Calculated properties

## LN-type zinc tin trioxide
DFT (r2SCAN) results
maximum Pockels coefficient r_max: 2.22 pm/V
maximum electro-optic figure of merit n³r: 20.3 pm/V
maximum n³r/ε with ε along the applied field: 1.05 pm/V

## Mg5Te4Se (P3m1, No. 156)
r2SCAN and r2SCAN+rVV10 results
maximum Pockels coefficient r_max: 0.58 pm/V
maximum electro-optic figure of merit n³r: 6.19 pm/V
maximum n³r/ε with ε along the applied field: 0.85 pm/V